Ge2 Nb1 Si2 Ta1 Ti2 [Pmm2, No. 25] by PET-OMAD-S (machine-learned potential) => unit cell volume 123.5 Å³, number of formula units Z 1, volume per atom 15.44 Å³